Simulation summary

r2SCAN meta-GGA predicts that ordered Mg0.8Hg0.2Se [R3m] has a r2SCAN-calculated ε_inf of 5.21.
r2SCAN meta-GGA predicts that Lu2C3N6 [R-3c] has a r2SCAN-calculated ε_inf of 3.63.
r2SCAN meta-GGA predicts that BeMgAg4Si2Se8 [P-4] has a r2SCAN-calculated ε_inf of 6.50.